Calculated properties

## CrMnNi2 (I4/mmm)
DFT (r2SCAN) results
density of states at the Fermi level: 0.71 per eV per atom

## HfMnRu$_{2}$ (Fm-3m, No. 225)
DFT (r2SCAN) results
density of states at the Fermi level: 0.64 per eV per atom

## Li$_{8}$Hg$_{3}$ (R-3m, No. 166)
DFT (r2SCAN) results
density of states at the Fermi level: 0.36 per eV per atom

## MgCu$_{5}$Zn$_{2}$ (P4/mmm, No. 123)
DFT (r2SCAN) results
density of states at the Fermi level: 0.27 per eV per atom

## SrRhPt (Imma, No. 74)
DFT (r2SCAN) results
density of states at the Fermi level: 0.50 per eV per atom

## AuCr$_{2}$Te$_{4}$ (Fd-3m, No. 227)
r2SCAN+rVV10 results
density of states at the Fermi level: 0.34 per eV per atom

## CsCl-type TbTl
DFT (r2SCAN) results
density of states at the Fermi level: 0.68 per eV per atom

## CaMgAuAl (Cmc21)
DFT (r2SCAN) results
density of states at the Fermi level: 0.41 per eV per atom

## Ca$_{2}$Au$_{2}$Ga (Immm, No. 71)
DFT (r2SCAN) results
density of states at the Fermi level: 0.46 per eV per atom

## Ba3In2Al (P21/c)
DFT (r2SCAN) results
density of states at the Fermi level: 0.60 per eV per atom

## YHf2Rh2 (I4/mmm)
DFT (r2SCAN) results
density of states at the Fermi level: 0.91 per eV per atom

## Mg$_{4}$Pt$_{7}$Ge$_{6}$ (Im-3m, No. 229)
DFT (r2SCAN) results
density of states at the Fermi level: 0.24 per eV per atom

## CaMg$_{6}$Ni$_{6}$ (Immm, No. 71)
DFT (r2SCAN) results
density of states at the Fermi level: 0.57 per eV per atom

## Zr$_{2}$Rh$_{4}$Pd$_{2}$B (I4/mmm, No. 139)
DFT (r2SCAN) results
density of states at the Fermi level: 0.48 per eV per atom

## RhPd3 (Pm-3m)
DFT (r2SCAN) results
density of states at the Fermi level: 1.34 per eV per atom

## Ca$_{6}$Ga$_{5}$Al (Cmmm, No. 65)
DFT (r2SCAN) results
density of states at the Fermi level: 0.43 per eV per atom

## Y2Pt3In5 (Cmc21)
DFT (r2SCAN) results
density of states at the Fermi level: 0.49 per eV per atom

## BaRhBiSb (P4/nmm, No. 129)
r2SCAN+rVV10 results
density of states at the Fermi level: 0.71 per eV per atom

## CaAgTl (P-6m2, No. 187)
DFT (r2SCAN) results
density of states at the Fermi level: 0.45 per eV per atom

## Y3Pt4Ge13 (R3c)
DFT (r2SCAN) results
density of states at the Fermi level: 0.27 per eV per atom

## Zr$_{6}$CoAs$_{2}$ (P-62m, No. 189)
DFT (r2SCAN) results
density of states at the Fermi level: 0.78 per eV per atom

## LiPdGa (P-3m1, No. 164)
DFT (r2SCAN) results
density of states at the Fermi level: 0.29 per eV per atom

## MgIn$_{4}$Ga$_{4}$ (I4/mmm, No. 139)
DFT (r2SCAN) results
density of states at the Fermi level: 0.36 per eV per atom

## La$_{2}$Pd$_{3}$In$_{5}$ (Cmc2$_{1}$, No. 36)
DFT (r2SCAN) results
density of states at the Fermi level: 0.54 per eV per atom

## La$_{6}$RuIr (R-3, No. 148)
DFT (r2SCAN) results
density of states at the Fermi level: 0.90 per eV per atom

## LuAlB4 (Cmmm)
DFT (r2SCAN) results
density of states at the Fermi level: 0.11 per eV per atom

## Ca$_{2}$ScNi$_{3}$As$_{4}$ (P-4m2, No. 115)
DFT (r2SCAN) results
density of states at the Fermi level: 0.42 per eV per atom

## SrMg$_{2}$GaSi (I4mm, No. 107)
DFT (r2SCAN) results
density of states at the Fermi level: 0.25 per eV per atom

## RaCe$_{2}$Mn$_{2}$O$_{7}$ (I4/mmm, No. 139)
r2SCAN+U results
density of states at the Fermi level: 0.27 per eV per atom

## RhSn (P63/mmc)
DFT (r2SCAN) results
density of states at the Fermi level: 0.36 per eV per atom

## Ca$_{3}$Pd$_{8}$Au (R3m, No. 160)
DFT (r2SCAN) results
density of states at the Fermi level: 0.59 per eV per atom

## UMn2Rb2S6 (C2/m, #12)
r2SCAN+rVV10 results
density of states at the Fermi level: 0.15 per eV per atom